Simulation summary

crystal	symmetry	theory	result
C₁₂H₁₄CoN₄O₄S₂	P1̄	r2SCAN+rVV10	volume of the unit cell 785.1 Å³; number of atoms in the cell 74; volume per atom 10.61 Å³
ZnN₆	C2	HISS+SOC	volume of the unit cell (28 atoms) 411.5 Å³
Rb₃PaSn₂S₆	C2/m	r2SCAN+rVV10	volume of the unit cell 679.9 Å³; number of formula units Z 2
BiMg₂VO₆	Cmcm	r²SCAN	volume of the unit cell 530.4 Å³; number of formula units Z 4; volume per atom 13.26 Å³